Computed values

When YNiNpO6 in P-31c is calculated with r2SCAN+U, the electric field gradient V_zz at Y is -2.83 ×10²¹ V/m², the Y-site field-gradient asymmetry parameter is 0.00, the electric field gradient V_zz at Ni is -0.82 ×10²¹ V/m², the Ni-site field-gradient asymmetry parameter is 0.00, the modulus of the nickel nuclear quadrupole coupling e²Qq/h is 3.23 MHz and the highest pure quadrupole resonance frequency of nickel is 1.61 MHz.
We ran r²SCAN on tetragonal Al4Au4La in P4_2/nmc, tetragonal and found that its electric field gradient V_zz at La is -7.45 ×10²¹ V/m², its La-site field-gradient asymmetry parameter is 0.00, its modulus of the lanthanum nuclear quadrupole coupling e²Qq/h is 37.1 MHz, its highest pure quadrupole resonance frequency of lanthanum is 7.95 MHz, its electric field gradient V_zz at Al is 0.85 ×10²¹ V/m² and its Al-site field-gradient asymmetry parameter is 0.15.
We ran r2SCAN+rVV10 on Cs2PoBr2Cl4 in I4/mmm and found that its electric field gradient V_zz at Cs is 0.80 ×10²¹ V/m², its Cs-site field-gradient asymmetry parameter is 0.00, its modulus of the cesium nuclear quadrupole coupling e²Qq/h is 0.067 MHz, its highest pure quadrupole resonance frequency of cesium is 0.014 MHz, its electric field gradient V_zz at Po is -20.5 ×10²¹ V/m² and its Po-site field-gradient asymmetry parameter is 0.00.
When hexagonal Sn3Ca2O8 in P6_3mc, hexagonal is calculated with r²SCAN, the electric field gradient V_zz at Sn is 13.4 ×10²¹ V/m² and the Sn-site field-gradient asymmetry parameter is 0.07.
We ran r²SCAN on tetragonal PtVNb2 in P4_2/mmc, tetragonal and found that its electric field gradient V_zz at Nb is 9.20 ×10²¹ V/m², its Nb-site field-gradient asymmetry parameter is 0.26, its modulus of the niobium nuclear quadrupole coupling e²Qq/h is 71.2 MHz, its highest pure quadrupole resonance frequency of niobium is 11.8 MHz, its electric field gradient V_zz at V is -0.45 ×10²¹ V/m² and its V-site field-gradient asymmetry parameter is 0.00.
When columbite-type zinc metavanadate is calculated with r²SCAN, the electric field gradient V_zz at Zn is 2.16 ×10²¹ V/m², the Zn-site field-gradient asymmetry parameter is 0.14, the modulus of the zinc nuclear quadrupole coupling e²Qq/h is 6.37 MHz, the highest pure quadrupole resonance frequency of zinc is 1.90 MHz, the electric field gradient V_zz at V is 4.43 ×10²¹ V/m² and the V-site field-gradient asymmetry parameter is 0.30.
When orthorhombic ordered IrSn0.5Si0.5 in Pmmn, orthorhombic is calculated with r²SCAN, the electric field gradient V_zz at Sn is 9.05 ×10²¹ V/m², the Sn-site field-gradient asymmetry parameter is 0.99, the electric field gradient V_zz at Si is 2.55 ×10²¹ V/m² and the Si-site field-gradient asymmetry parameter is 0.31.
When Rb2TlZnCl5 in I4/mcm is calculated with r2SCAN+rVV10, the electric field gradient V_zz at Zn is -0.60 ×10²¹ V/m², the Zn-site field-gradient asymmetry parameter is 0.00, the modulus of the zinc nuclear quadrupole coupling e²Qq/h is 1.76 MHz and the highest pure quadrupole resonance frequency of zinc is 0.527 MHz.
When tetragonal Sn3Ni12As in P4/mmm, tetragonal is calculated with r²SCAN, the electric field gradient V_zz at As is -1.68 ×10²¹ V/m², the As-site field-gradient asymmetry parameter is 0.00, the modulus of the arsenic nuclear quadrupole coupling e²Qq/h is 12.6 MHz and the highest pure quadrupole resonance frequency of arsenic is 6.32 MHz.
When orthorhombic Rh2LaSb in Pnma, orthorhombic is calculated with r²SCAN, the electric field gradient V_zz at La is 5.85 ×10²¹ V/m², the La-site field-gradient asymmetry parameter is 0.62, the modulus of the lanthanum nuclear quadrupole coupling e²Qq/h is 29.2 MHz, the highest pure quadrupole resonance frequency of lanthanum is 5.99 MHz, the electric field gradient V_zz at Rh is 5.67 ×10²¹ V/m² and the Rh-site field-gradient asymmetry parameter is 0.61.
When monoclinic GaAu6Sb2 in C2/m, monoclinic is calculated with r²SCAN, the electric field gradient V_zz at Ga is -9.96 ×10²¹ V/m², the Ga-site field-gradient asymmetry parameter is 0.65, the modulus of the gallium nuclear quadrupole coupling e²Qq/h is 41.2 MHz, the highest pure quadrupole resonance frequency of gallium is 22.0 MHz, the electric field gradient V_zz at Sb is -11.1 ×10²¹ V/m² and the Sb-site field-gradient asymmetry parameter is 0.13.
When rhombohedral Bi2AuK2Rb3 in R-3m, rhombohedral is calculated with r2SCAN+rVV10, the electric field gradient V_zz at K is 1.54 ×10²¹ V/m², the K-site field-gradient asymmetry parameter is 0.00, the modulus of the potassium nuclear quadrupole coupling e²Qq/h is 2.25 MHz, the highest pure quadrupole resonance frequency of potassium is 1.12 MHz, the electric field gradient V_zz at Bi is 33.3 ×10²¹ V/m² and the Bi-site field-gradient asymmetry parameter is 0.00.
When NaAg2RhCl8 in P-1 is calculated with r2SCAN+rVV10, the electric field gradient V_zz at Rh is -2.81 ×10²¹ V/m² and the Rh-site field-gradient asymmetry parameter is 0.51.
We ran r2SCAN+rVV10 on monoclinic La6SiSb2Se3 in C2/m, monoclinic and found that its electric field gradient V_zz at Si is 0.36 ×10²¹ V/m², its Si-site field-gradient asymmetry parameter is 0.77, its electric field gradient V_zz at Sb is 1.90 ×10²¹ V/m², its Sb-site field-gradient asymmetry parameter is 0.40, its modulus of the antimony nuclear quadrupole coupling e²Qq/h is 25.0 MHz and its highest pure quadrupole resonance frequency of antimony is 7.27 MHz.
When monoclinic MnMo8Nb2 in C2/m, monoclinic is calculated with r²SCAN, the electric field gradient V_zz at Nb is -2.10 ×10²¹ V/m², the Nb-site field-gradient asymmetry parameter is 0.84, the modulus of the niobium nuclear quadrupole coupling e²Qq/h is 16.3 MHz, the highest pure quadrupole resonance frequency of niobium is 2.55 MHz, the electric field gradient V_zz at Mn is -0.32 ×10²¹ V/m² and the Mn-site field-gradient asymmetry parameter is 0.38.
We ran r²SCAN on hexagonal ZnPd2Mg3Y3 in P-62m, hexagonal and found that its electric field gradient V_zz at Pd is 8.15 ×10²¹ V/m², its Pd-site field-gradient asymmetry parameter is 0.00, its modulus of the palladium nuclear quadrupole coupling e²Qq/h is 130 MHz, its highest pure quadrupole resonance frequency of palladium is 39.0 MHz, its electric field gradient V_zz at Zn is 0.76 ×10²¹ V/m² and its Zn-site field-gradient asymmetry parameter is 0.00.
When tetragonal Sn6InNi4 in I-42m, tetragonal is calculated with r²SCAN, the electric field gradient V_zz at Ni is -1.53 ×10²¹ V/m², the Ni-site field-gradient asymmetry parameter is 0.26, the modulus of the nickel nuclear quadrupole coupling e²Qq/h is 5.98 MHz, the highest pure quadrupole resonance frequency of nickel is 3.02 MHz, the electric field gradient V_zz at In is -4.16 ×10²¹ V/m² and the In-site field-gradient asymmetry parameter is 0.00.
We ran r2SCAN+rVV10 on Cs3Ag2CaBr9 in P-3m1 and found that its electric field gradient V_zz at Ag is -0.56 ×10²¹ V/m², its Ag-site field-gradient asymmetry parameter is 0.00, its electric field gradient V_zz at Ca is -0.49 ×10²¹ V/m², its Ca-site field-gradient asymmetry parameter is 0.00, its modulus of the calcium nuclear quadrupole coupling e²Qq/h is 0.484 MHz and its highest pure quadrupole resonance frequency of calcium is 0.104 MHz.
When trigonal ZnRaO2 in P3_121, trigonal is calculated with r²SCAN, the electric field gradient V_zz at Ra is 13.7 ×10²¹ V/m², the Ra-site field-gradient asymmetry parameter is 0.71, the electric field gradient V_zz at Zn is -6.74 ×10²¹ V/m², the Zn-site field-gradient asymmetry parameter is 0.24, the modulus of the zinc nuclear quadrupole coupling e²Qq/h is 19.9 MHz and the highest pure quadrupole resonance frequency of zinc is 5.90 MHz.
We ran r2SCAN+U on rhombohedral NpBe2TlCl8 in R-3, rhombohedral and found that its electric field gradient V_zz at Tl is 4.52 ×10²¹ V/m², its Tl-site field-gradient asymmetry parameter is 0.00, its electric field gradient V_zz at Be is -0.37 ×10²¹ V/m², its Be-site field-gradient asymmetry parameter is 0.00, its modulus of the beryllium nuclear quadrupole coupling e²Qq/h is 0.477 MHz and its highest pure quadrupole resonance frequency of beryllium is 0.238 MHz.
We ran r²SCAN on Ti6AgBi2 in P-62m and found that its electric field gradient V_zz at Ag is 4.97 ×10²¹ V/m², its Ag-site field-gradient asymmetry parameter is 0.06, its electric field gradient V_zz at Bi is 17.0 ×10²¹ V/m², its Bi-site field-gradient asymmetry parameter is 0.01, its modulus of the bismuth nuclear quadrupole coupling e²Qq/h is 173 MHz and its highest pure quadrupole resonance frequency of bismuth is 28.9 MHz.
We ran r2SCAN+rVV10 on triclinic C13H13AgN4O3S in P-1, triclinic and found that its electric field gradient V_zz at Ag is -20.5 ×10²¹ V/m², its Ag-site field-gradient asymmetry parameter is 0.38, its electric field gradient V_zz at S is 0.67 ×10²¹ V/m², its S-site field-gradient asymmetry parameter is 0.35, its modulus of the sulfur nuclear quadrupole coupling e²Qq/h is 1.12 MHz and its highest pure quadrupole resonance frequency of sulfur is 0.571 MHz.
We ran r2SCAN+U+rVV10 on triclinic VS2F5 in P1, triclinic and found that its electric field gradient V_zz at V is 1.69 ×10²¹ V/m², its V-site field-gradient asymmetry parameter is 0.14, its modulus of the vanadium nuclear quadrupole coupling e²Qq/h is 2.12 MHz and its highest pure quadrupole resonance frequency of vanadium is 0.454 MHz.
We ran r²SCAN on tetragonal In9Sc2Y in P4/mmm, tetragonal and found that its electric field gradient V_zz at Y is 1.22 ×10²¹ V/m², its Y-site field-gradient asymmetry parameter is 0.00, its electric field gradient V_zz at Sc is -0.25 ×10²¹ V/m², its Sc-site field-gradient asymmetry parameter is 0.00, its modulus of the scandium nuclear quadrupole coupling e²Qq/h is 1.34 MHz and its highest pure quadrupole resonance frequency of scandium is 0.287 MHz.
We ran r²SCAN on monoclinic ZnMg3La in P2_1/m, monoclinic and found that its electric field gradient V_zz at La is -5.91 ×10²¹ V/m², its La-site field-gradient asymmetry parameter is 0.83, its modulus of the lanthanum nuclear quadrupole coupling e²Qq/h is 29.4 MHz, its highest pure quadrupole resonance frequency of lanthanum is 5.84 MHz, its electric field gradient V_zz at Zn is -2.09 ×10²¹ V/m² and its Zn-site field-gradient asymmetry parameter is 0.83.
When tetragonal Au8Fe in I4/mmm, tetragonal is calculated with r²SCAN, the electric field gradient V_zz at Fe is -2.21 ×10²¹ V/m² and the Fe-site field-gradient asymmetry parameter is 0.33.
When tetragonal IrPdBa2O6 in I4/m, tetragonal is calculated with r²SCAN, the electric field gradient V_zz at Ba is -4.95 ×10²¹ V/m², the Ba-site field-gradient asymmetry parameter is 0.03, the modulus of the barium nuclear quadrupole coupling e²Qq/h is 28.2 MHz and the highest pure quadrupole resonance frequency of barium is 14.1 MHz.
We ran r2SCAN+U on orthorhombic VBa2O4 in Pnma, orthorhombic and found that its electric field gradient V_zz at V is -5.07 ×10²¹ V/m², its V-site field-gradient asymmetry parameter is 0.06, its modulus of the vanadium nuclear quadrupole coupling e²Qq/h is 6.37 MHz and its highest pure quadrupole resonance frequency of vanadium is 1.36 MHz.
We ran r²SCAN on orthorhombic Ga7Ni2Sc3 in Cmmm, orthorhombic and found that its electric field gradient V_zz at Ni is -1.27 ×10²¹ V/m², its Ni-site field-gradient asymmetry parameter is 0.11, its modulus of the nickel nuclear quadrupole coupling e²Qq/h is 4.97 MHz and its highest pure quadrupole resonance frequency of nickel is 2.49 MHz.
When orthorhombic Ga2InN3 in Cmc2_1, orthorhombic is calculated with r²SCAN, the electric field gradient V_zz at In is 2.53 ×10²¹ V/m², the In-site field-gradient asymmetry parameter is 0.21, the modulus of the indium nuclear quadrupole coupling e²Qq/h is 47.2 MHz, the highest pure quadrupole resonance frequency of indium is 7.85 MHz, the electric field gradient V_zz at Ga is 0.53 ×10²¹ V/m² and the Ga-site field-gradient asymmetry parameter is 0.40.
When NaAc2PaSe6 in R3 is calculated with r2SCAN+rVV10, the electric field gradient V_zz at Na is 0.24 ×10²¹ V/m², the Na-site field-gradient asymmetry parameter is 0.00, the modulus of the sodium nuclear quadrupole coupling e²Qq/h is 0.600 MHz, the highest pure quadrupole resonance frequency of sodium is 0.300 MHz, the electric field gradient V_zz at Pa is 1.48 ×10²¹ V/m² and the Pa-site field-gradient asymmetry parameter is 0.00.
When tetragonal AuCu2Ti2 in P4/mbm, tetragonal is calculated with r²SCAN, the electric field gradient V_zz at Ti is -2.91 ×10²¹ V/m², the Ti-site field-gradient asymmetry parameter is 0.88, the modulus of the titanium nuclear quadrupole coupling e²Qq/h is 17.4 MHz, the highest pure quadrupole resonance frequency of titanium is 3.41 MHz, the electric field gradient V_zz at Cu is 2.21 ×10²¹ V/m² and the Cu-site field-gradient asymmetry parameter is 0.48.